Calculated properties

| compound | space group | functional | result |
|---|---|---|---|
| chromium(III) oxychloride | Pmmn | r2SCAN+U+rVV10 | unit cell volume 94.86 Å³; number of formula units Z 2 |
| MgPb2S3 | Immm | CAM-B3LYP | unit cell volume (12 atoms) 290.5 Å³ |